{"formula": "ScY2Zn8In", "sg": "Pmm2", "xc": "DFT-PBE", "conventional cell volume (Z = 1) [Å³]": 229.3}